Q: What does HSE06 + spin-orbit coupling give for gray tin (Sn)?
A: The S (undoped, 300 K) is -141 uV/K, the S (undoped, 600 K) is -134 uV/K and the S (undoped, 900 K) is -121 uV/K.

Task: estimate the DFT-r2SCAN result for PdBiO2 (space group #11).
Answer: calculated bandgap energy 0.00 eV

Task: estimate the DFT-r2SCAN result for SnZn2Rh4Mg (space group #166).
Answer: η of the EFG at Sn 0.00

Q: What does r²SCAN+rVV10 give for BiBa4Te2Br (space group #139)?
A: The EFG tensor eigenvalue Vzz for Br is 0.056 ×10²¹ V/m², the η of the EFG at Br is 0.00, the magnitude of the Br quadrupole coupling constant is 0.416 MHz and the highest zero-field quadrupole resonance frequency of the Br nuclei is 0.208 MHz.